With r²SCAN+rVV10, we obtain for Cs5La12Ga18Ge10 (Pmm2) a cell volume (Z = 1) of 1323 Å³ and a volume per atom of 29.40 Å³.
With HSE06+D3(BJ), we obtain for NbMoS4 (Amm2) a unit cell volume (12 atoms) of 208.8 Å³.
With DFT-HSE06, we obtain for OsV10 (C2/m) a unit-cell volume (Z = 2) of 286.9 Å³.
With DFT-r2SCAN, we obtain for CuCaGe3 (P2/m) a unit cell volume of 192.3 Å³ and a number of formula units Z of 2.
With r²SCAN+rVV10, we obtain for zinc-blende ZnSe (F-43m) a cell volume of 179.6 Å³ and a number of atoms in the cell of 8.
Calculations on Bi2Mo3O12 (P21/c) with DFT-HSE06 yield a unit cell volume (68 atoms) of 989.4 Å³.
With SevenNet-0 (machine-learned potential), we obtain for In4Be2SiGeN8 (Amm2) a unit-cell volume of 393.7 Å³, a number of formula units Z of 2 and a volume per atom of 12.30 Å³.
With DFT-r2SCAN, we obtain for In4N2PAs (Cm) a cell volume V of 335.3 Å³, a number of formula units Z of 2 and a volume per atom of 20.95 Å³.
With DFT (LDA), we obtain for silver (Ag) (Fm-3m) a unit-cell volume of 64.02 Å³, a number of atoms in the cell of 4 and a volume per atom of 16.00 Å³.
With DFT-r2SCAN, we obtain for Rh6Nb2B (Fm-3m) a unit-cell volume of 495.4 Å³ and a number of formula units Z of 4.
Calculations on NdCd4O10B3 (Cm) with DFT-r2SCAN yield a unit-cell volume of 440.6 Å³, a number of formula units Z of 2 and a volume per atom of 12.24 Å³.
With r²SCAN+U, we obtain for W2NiBa4LiO12 (C2/m) a unit cell volume (40 atoms) of 529.6 Å³.
With DFT-r2SCAN, we obtain for Cu2GdLiSb2 (P-3m1) a volume of the unit cell (6 atoms) of 118.6 Å³ and a volume per atom of 19.77 Å³.
Calculations on CsPuO4 (Pmmm) with DFT-r2SCAN yield a unit-cell volume (12 atoms) of 238.0 Å³.
With r²SCAN+rVV10, we obtain for ZnAgRh2Ba4 (P-6m2) a conventional cell volume (Z = 1) of 298.5 Å³.
Calculations on BiAgOTe (P4/nmm) with DFT-HSE06 yield a unit cell volume (8 atoms) of 168.6 Å³ and a volume per atom of 21.08 Å³.